First-principles data

crystal & space group & case & method & remark & result \\
\hline
monoclinic Y2AgC & P21/m, #11 & - & r2SCAN & - & per-atom electron population of the occupied Y(4d) states 1.9; per-atom electron population of the occupied Ag(4d) states 9.8; centroid of the occupied Ag 4d PDOS (E_F = 0) -5.12 eV; per-atom electron population of the occupied C(2p) states 3.4; centroid of the occupied C 2p PDOS (E_F = 0) -1.89 eV \\
monoclinic HgZrI4 & C2/c, #15 & - & r2SCAN+rVV10 & - & mean atoms-in-molecules (AIM) basin volume for Hg 44.2 Å^3; mean atoms-in-molecules (AIM) basin volume for Zr 14.5 Å^3; mean atoms-in-molecules (AIM) basin volume for I 46.8 Å^3 \\
tetragonal Y5Ir3 & P4/ncc, #130 & - & r2SCAN & - & volume 23.6 Å³/atom \\
monoclinic NaAuS4O14 & P21/c, #14 & - & r2SCAN & - & first-neighbor distance r(S–O) 1.42 Å; first-neighbor distance r(Au–O) 2.00 Å; first-neighbor distance r(Na–O) 2.35 Å \\
orthorhombic Nb3Mo2Rh & Cmmm, #65 & - & r2SCAN & - & EFG V_zz (Rh) -2.63 ×10²¹ V/m²; quadrupole asymmetry parameter for rhodium 0.10 \\
rhombohedral TiNbCN & R-3m, #166 & - & r2SCAN & - & density of states within about 0.2 eV of the Fermi energy 0.337 states/eV per atom \\
tetragonal Pd2AlCu & P4/mmm, #123 & periodic 1/1 multilayer & LDA (VWN) & - & calculated E_g 0.00 eV \\
orthorhombic dicalcium aluminate & Fmmm, #69 & Li_Ca center & r2SCAN with HSE06 band edges & further charges may be stable & emission FWHM at 300 K for electron capture in charge state 0 0.69 eV \\
CaPd2AsP3 & Imm2 & -1.2% biaxial strain in the (001) plane & PET-OMat-S (machine-learned potential) & - & energy difference ΔE with respect to the unstrained lattice 2.824 meV per atom; avg. in-plane stress (+ = tension) -1.891 GPa \\
tetragonal Cu3S2 & P-421m, #113 & - & r2SCAN & - & magnetic polarization J 0.10 T; spin polarization at E_F -40 % \\
tetragonal CsCaAs & P4/nmm, #129 & (001)-oriented surface & r2SCAN & - & surface ionization potential (IP) 2.06 eV \\
orthorhombic MgRh6Al5 & Immm, #71 & - & r2SCAN & - & ω_p 4.34 eV; root-mean-square Fermi velocity 8.52 ×10⁵ m/s; resistivity–mean free path product (ρλ) 24.7 ×10⁻¹⁶ Ω m²; minimum plasma frequency 4.11 eV; Drude plasma energy (maximum over directions) 4.64 eV; ρλ product along the best axis 22.5 ×10⁻¹⁶ Ω m² \\